Computed values

CaZnCdSO6 (R3, #146) / DFT-PBEsol / optical transition energy (median) 9.132 eV